formula, space group, functional, formation energy per atom [eV atom⁻¹]
AlGaPd2Sr, I-4m2, r²SCAN, -0.72